Simulation summary

At the r2SCAN level, tetragonal La2RuRh3P4 in P-4m2, No. 115 shows a nearest-neighbour bond length d(Rh–P) of 2.35 Å, a nearest-neighbour bond length d(Ru–P) of 2.44 Å and a nearest-neighbour bond length d(La–P) of 3.11 Å.
According to r²SCAN+U, monoclinic Co2O(PO4) in C2/c, No. 15 has a nearest-neighbour bond length d(P–O) of 1.54 Å and a nearest-neighbour bond length d(Co–O) of 1.89 Å.
According to r²SCAN+rVV10, monoclinic C15H12Br2O in Cc, No. 9 has a nearest-neighbour bond length d(C–H) of 1.08 Å, a nearest-neighbour bond length d(C–O) of 1.22 Å, a C–C nearest-neighbor distance of 1.38 Å and a nearest-neighbour bond length d(C–Br) of 1.99 Å.
At the r2SCAN level, tetragonal Cu2GeSe4 in I-42m, No. 121 shows a nearest-neighbour bond length d(Cu–Se) of 2.36 Å and a nearest-neighbour bond length d(Ge–Se) of 2.39 Å.
According to r²SCAN+rVV10, triclinic C14H38N8NiO12 in P-1, No. 2 has a nearest-neighbour bond length d(H–O) of 0.97 Å, a nearest-neighbour bond length d(N–H) of 1.02 Å, a nearest-neighbour bond length d(H–C) of 1.09 Å, a nearest-neighbour bond length d(N–C) of 1.16 Å, a nearest-neighbour bond length d(C–O) of 1.22 Å and a nearest-neighbour bond length d(N–O) of 1.28 Å.
At the r2SCAN level, GdCo4B in P6/mmm shows a nearest-neighbour bond length d(Co–B) of 2.05 Å, a Co–Co nearest-neighbor distance of 2.42 Å and a nearest-neighbour bond length d(Gd–Co) of 2.91 Å.
At the r2SCAN level, hexagonal CaPd3In2 in P6_3/mmc, No. 194 shows a nearest-neighbour bond length d(Pd–In) of 2.71 Å and a nearest-neighbour bond length d(Ca–Pd) of 3.05 Å.
According to r²SCAN+U, trigonal KSrCeCl6 in P-31c, No. 163 has a nearest-neighbour bond length d(Ce–Cl) of 2.78 Å, a nearest-neighbour bond length d(Sr–Cl) of 2.90 Å and a nearest-neighbour bond length d(K–Cl) of 3.18 Å.